First-principles data

W2MoAl8 in C2/m was studied in DFT (r2SCAN) (remark: metallic, and in good metals electrons carry most of the heat), where its bulk modulus divided by modulus of rigidity equals 1.34, its speed of sound (longitudinal) equals 6.81 km/s, its vt equals 4.16 km/s, its mean sound velocity vm equals 4.60 km/s, its Debye temperature equals 556 K and its κph,min equals 1.4 W/mK.

Within DFT (r2SCAN), Ba₆Nb₂O₁₁ in No. 1 is found to have a bulk modulus divided by modulus of rigidity of 2.33, a speed of sound (longitudinal) of 4.83 km/s, a vt of 2.52 km/s, a mean sound velocity vm of 2.82 km/s, a Debye temperature of 322 K and a κph,min of 0.81 W/mK.